First-principles data

Crystal; Symmetry; Method; Result
InGa5P6; Cm; r2SCAN; "volume of the unit cell 506.4 Å³; number of formula units Z 2"
Rb₂Te₂; No. 55; r2SCAN+rVV10; "conventional cell volume 308.7 Å³; number of atoms in the cell 8; volume per atom 38.59 Å³"
cubic BaCl₂; No. 225; PBEsol; unit-cell volume (Z = 4) 377.0 Å³
NiCs₂IClBr₂; No. 6; HSE06; "unit-cell volume (Z = 1) 305.5 Å³; volume per atom 43.64 Å³"
GaInCdGeN₄; No. 82; HSE06; "cell volume 210.2 Å³; number of formula units Z 2"
Ir5RhSi4; C2/m; HSE06; "unit cell volume 277.7 Å³; number of atoms in the cell 20"
Ni₄La₂GeSb₃; No. 115; PBEsol; "cell volume V 188.6 Å³; number of formula units Z 1"
Bi₂Se₃; No. 167; PET-OMAD-S (machine-learned potential); "unit cell volume (hexagonal axes) 917.7 Å³; number of formula units Z 6; volume per atom 30.59 Å³"
TaMgN₂; No. 141; r2SCAN; "volume of the conventional unit cell 162.6 Å³; number of atoms in the cell 16"
WTaSi₄; No. 12; CHGNet 0.3.0 (machine-learned potential); "unit cell volume 170.2 Å³; number of formula units Z 2; volume per atom 14.19 Å³"
K2ZrTaN6; Fm-3m; PBEsol; "unit cell volume (40 atoms) 590.9 Å³; volume per atom 14.77 Å³"
A-type Y₂O₃; No. 164; LDA; "cell volume V 63.86 Å³; number of atoms in the cell 5"
SnCd₂K₂Te₄; No. 12; LDA; "unit cell volume 584.8 Å³; number of atoms in the cell 18"
SnPd₂; No. 62; r2SCAN; "conventional cell volume (Z = 4) 201.8 Å³; volume per atom 16.82 Å³"
FeMn₂V₃; No. 123; r2SCAN; "unit cell volume 79.56 Å³; number of atoms in the cell 6"
YLa₃; No. 221; PET-OMAD-S (machine-learned potential); "cell volume V 133.0 Å³; number of atoms in the cell 4"